With r2SCAN, we obtain for Ca8Mg2Sn in Immm a states at Fermi level with spin-orbit coupling of 0.66 per eV per atom.

Calculations on ZrCo2Pt in P4/mmm, no. 123 with r2SCAN yield a states at Fermi level with spin-orbit coupling of 0.50 per eV per atom and a cohesive energy with spin-orbit coupling of 5.45 eV/atom.

With r2SCAN, we obtain for HfTaMo14 in Cmmm a states at Fermi level with spin-orbit coupling of 0.49 per eV per atom.

Calculations on Ca3AgAu2 in P4/mmm with r2SCAN yield a states at Fermi level with spin-orbit coupling of 0.66 per eV per atom.

With r²SCAN+rVV10, we obtain for HgGa2Po4 in I-4, no. 82 a states at Fermi level with spin-orbit coupling of 0.019 per eV per atom.

With r2SCAN, we obtain for W2Rh in I4/mmm a states at Fermi level with spin-orbit coupling of 0.36 per eV per atom and a cohesive energy with spin-orbit coupling of 6.83 eV/atom.

Calculations on W2RuIr in Pmma, no. 51 with r2SCAN yield a states at Fermi level with spin-orbit coupling of 0.72 per eV per atom and a cohesive energy with spin-orbit coupling of 7.03 eV/atom.

With r²SCAN+rVV10, we obtain for MnCr2GeTe6 in R3, no. 146 a states at Fermi level with spin-orbit coupling of 0.29 per eV per atom.

Calculations on La4IrPtI2 in P2/m, no. 10 with r²SCAN+rVV10 yield a states at Fermi level with spin-orbit coupling of 0.65 per eV per atom.

Calculations on Ca2FeRhSn4 in Amm2, no. 38 with r2SCAN yield a states at Fermi level with spin-orbit coupling of 0.36 per eV per atom.

With r2SCAN, we obtain for HfNbCN in R3m, no. 160 a states at Fermi level with spin-orbit coupling of 0.34 per eV per atom and a cohesive energy with spin-orbit coupling of 7.43 eV/atom.

Calculations on CuGaZrTe3 in P21/m with r²SCAN+rVV10 yield a states at Fermi level with spin-orbit coupling of 0.03 per eV per atom.

With r2SCAN, we obtain for Ta2Nb5Ga in I4/mmm a states at Fermi level with spin-orbit coupling of 1.17 per eV per atom.

With r2SCAN, we obtain for Sc6Sb2P in P-62m a states at Fermi level with spin-orbit coupling of 0.71 per eV per atom.

With r2SCAN, we obtain for WCrPt6 in P4/mmm, no. 123 a states at Fermi level with spin-orbit coupling of 0.63 per eV per atom and a cohesive energy with spin-orbit coupling of 5.52 eV/atom.

Calculations on Ba5Pt5Zn2 in C2/m, no. 12 with r2SCAN yield a states at Fermi level with spin-orbit coupling of 0.26 per eV per atom.

With r2SCAN, we obtain for Ba2Ni2Au in Immm, no. 71 a states at Fermi level with spin-orbit coupling of 0.66 per eV per atom.

Calculations on Sc4Rh2Au in R-3m, no. 166 with r2SCAN yield a states at Fermi level with spin-orbit coupling of 0.42 per eV per atom.

Calculations on La4CICl4 in C2/m, no. 12 with r²SCAN+rVV10 yield a states at Fermi level with spin-orbit coupling of 0.32 per eV per atom.

Calculations on Pd6AuSn in C2/m with r2SCAN yield a states at Fermi level with spin-orbit coupling of 0.58 per eV per atom.

With r2SCAN, we obtain for CaMgAuGa in C2/m, no. 12 a states at Fermi level with spin-orbit coupling of 0.39 per eV per atom.

With r2SCAN, we obtain for Sr2PtIn in Amm2, no. 38 a states at Fermi level with spin-orbit coupling of 0.64 per eV per atom.

Calculations on Hf2ZrFe2Pd2As4 in Pm, no. 6 with r2SCAN yield a states at Fermi level with spin-orbit coupling of 0.18 per eV per atom.

With r2SCAN, we obtain for Ba2ScPd4Sn3 in P-4m2 a states at Fermi level with spin-orbit coupling of 0.53 per eV per atom.